Computed values

r²SCAN gives SrRhZn2 (R-3m) a resistivity times mean free path along worst axis of 54.0 ×10⁻¹⁶ Ω m².

r²SCAN gives Ti3Cu4 (I4/mmm) a resistivity times mean free path along worst axis of 60.9 ×10⁻¹⁶ Ω m².

r²SCAN predicts that Fe2Co (Cmmm) has a resistivity times mean free path along worst axis of 11.9 ×10⁻¹⁶ Ω m² and a spin polarisation of current of 81 %.

r²SCAN predicts that Ca2CuIn6Sn2 (P4/mmm) has a resistivity times mean free path along worst axis of 13.3 ×10⁻¹⁶ Ω m².

r²SCAN predicts that Ba2Pd4PtSn3 (P-4m2) has a resistivity times mean free path along worst axis of 33.0 ×10⁻¹⁶ Ω m².

r²SCAN predicts that Y3Rh4Sn4 (Immm) has a resistivity times mean free path along worst axis of 52.9 ×10⁻¹⁶ Ω m².

r²SCAN gives LaCo2AlC (Cmcm) a resistivity times mean free path along worst axis of 41.3 ×10⁻¹⁶ Ω m².

r²SCAN gives Sc3Hf3FeTe2 (Amm2) a resistivity times mean free path along worst axis of 47.7 ×10⁻¹⁶ Ω m² and a spin polarisation of current of 44 %.